DFT results

With r2SCAN, we obtain for Mn diffusing interstitially in zincblende ZnSe (singly positive, unpaired electrons: 4) (remark: this method missed its lab check) a migration energy for three-dimensional diffusion of 0.37 eV.

With HSE06, we obtain for Se migration by the vacancy mechanism in InGaAs2 (ordered zinc-blende, on As's site, paired with a vacancy of As, charge +2) (remark: The guest and the vacancy have formal charges of one sign, so they may repel, and be kept together only by the definition; this method missed its lab check) an energy barrier for diffusion within the (0 0 1) plane of 2.54 eV.